First-principles data

[PBE+D3] cesium sodium bismuth chloride (Cs2NaBiCl6) (space group Fm-3m): unit-cell volume (40 atoms) = 1285 Å³
[LDA] copper gallium oxide (CuGaO2) (space group Cmc2_1): unit-cell volume (16 atoms) = 178.5 Å³
[r²SCAN+D3(BJ)-ATM] vanadium tantalum hafnium carbide (VTa4HfC6) (space group P-3m1): unit-cell volume = 130.9 Å³, number of formula units Z = 1
[HSE06] strontium magnesium gold silicide (SrMgAuSi2) (space group I-4m2): unit-cell volume = 204.8 Å³, number of atoms in the cell = 10
[PBE] Os4RhIr4 intermetallic (space group I4/mmm): unit-cell volume = 258.5 Å³, number of atoms in the cell = 18
[r2SCAN] AgNi2S3 (space group P-3m1): unit-cell volume = 195.4 Å³, number of formula units Z = 2, volume per atom = 16.28 Å³
[PET-OMat-S (machine-learned potential)] TiNb (space group P4/nmm): unit-cell volume (4 atoms) = 71.14 Å³, volume per atom = 17.79 Å³
[EAM (force field)] Co8Pt intermetallic (space group I4/mmm): unit-cell volume = 205.9 Å³, number of formula units Z = 2, volume per atom = 11.44 Å³